DFT results

tetragonal Ca2 Li1 N1 Te1 [#123]
functional: hybrid DFT (HSE06)
calculated bandgap energy: 1.3 eV

triclinic F6 Hg3 Sn1 [#2]
functional: r2SCAN+rVV10
calculated minimum vertical gap between the valence and conduction bands: 2.32 eV